Simulation summary

Q: What does DFT-r2SCAN give for cubic Laves phase HfW2?
A: The plasma frequency is 4.62 eV, the rms Fermi velocity is 6.43 ×10⁵ m/s and the resistivity times mean free path is 16.2 ×10⁻¹⁶ Ω m².

Q: What does DFT-r2SCAN give for monoclinic Al2GaSr2 (C2/m)?
A: The plasma frequency is 2.59 eV, the rms Fermi velocity is 3.95 ×10⁵ m/s, the resistivity times mean free path is 30.6 ×10⁻¹⁶ Ω m², the lowest plasma frequency is 1.62 eV, the highest plasma frequency is 3.42 eV and the resistivity times mean free path along best axis is 18.6 ×10⁻¹⁶ Ω m².

Q: What does DFT-r2SCAN give for orthorhombic Ag3Ga8Tb3 (Immm)?
A: The plasma frequency is 2.97 eV, the rms Fermi velocity is 5.75 ×10⁵ m/s, the resistivity times mean free path is 34.3 ×10⁻¹⁶ Ω m², the lowest plasma frequency is 2.31 eV, the highest plasma frequency is 3.33 eV and the resistivity times mean free path along best axis is 29.0 ×10⁻¹⁶ Ω m².

Q: What does r2SCAN+rVV10 give for rhombohedral KO7Rb12 (R-3)?
A: The plasma frequency is 0.51 eV, the rms Fermi velocity is 0.71 ×10⁵ m/s, the resistivity times mean free path is 142 ×10⁻¹⁶ Ω m², the lowest plasma frequency is 0.25 eV, the highest plasma frequency is 0.81 eV and the resistivity times mean free path along best axis is 61.1 ×10⁻¹⁶ Ω m².

Task: estimate the DFT-r2SCAN result for trigonal Al2MnRh3 (P-3m1).
Answer: plasma frequency 4.53 eV, rms Fermi velocity 7.19 ×10⁵ m/s, resistivity times mean free path 17.6 ×10⁻¹⁶ Ω m², lowest plasma frequency 4.16 eV, highest plasma frequency 4.71 eV and resistivity times mean free path along best axis 16.8 ×10⁻¹⁶ Ω m²

Task: estimate the r2SCAN+rVV10 result for Nb2SeS3 (R-3m).
Answer: plasma frequency 3.45 eV, rms Fermi velocity 4.06 ×10⁵ m/s, resistivity times mean free path 18.0 ×10⁻¹⁶ Ω m², lowest plasma frequency 1.08 eV, highest plasma frequency 4.16 eV and resistivity times mean free path along best axis 12.5 ×10⁻¹⁶ Ω m²

Task: estimate the DFT-r2SCAN result for rhombohedral Cu2Ga4PdSr (R-3m).
Answer: plasma frequency 5.39 eV, rms Fermi velocity 7.91 ×10⁵ m/s, resistivity times mean free path 14.1 ×10⁻¹⁶ Ω m², lowest plasma frequency 1.85 eV, highest plasma frequency 6.47 eV and resistivity times mean free path along best axis 9.92 ×10⁻¹⁶ Ω m²

Q: What does DFT-r2SCAN give for tetragonal In2RhSc (I4/mmm)?
A: The plasma frequency is 4.43 eV, the rms Fermi velocity is 5.73 ×10⁵ m/s, the resistivity times mean free path is 15.4 ×10⁻¹⁶ Ω m², the lowest plasma frequency is 4.28 eV, the highest plasma frequency is 4.72 eV and the resistivity times mean free path along best axis is 12.9 ×10⁻¹⁶ Ω m².